| formula | space group | theory | result |
|---|---|---|---|
| Y2AgGa | Amm2 | r2SCAN | occupation n_4p per Ga atom 2.6; centre of gravity of the occupied Ga 4p states with respect to the Fermi energy -1.70 eV |
| Ta6Mo5Ga | Immm | r2SCAN | plasma energy ħω_p 4.13 eV; root-mean-square Fermi velocity 4.38 ×10⁵ m/s; ρ0λ product 13.5 ×10⁻¹⁶ Ω m²; smallest principal plasma frequency 3.86 eV; plasma frequency along the direction where it is highest 4.29 eV; product of resistivity and electron mean free path along the most favourable axis 12.0 ×10⁻¹⁶ Ω m² |